We ran DFT (r2SCAN) on rocksaline MgMoN2 and found that its unit cell volume (Z = 2) is 77.68 Å³.